First-principles data

formula; symmetry; method; total spin moment per formula unit [μB]
K₂YbMoO₄(PO₄); Ibca, orthorhombic; r2SCAN; 1.00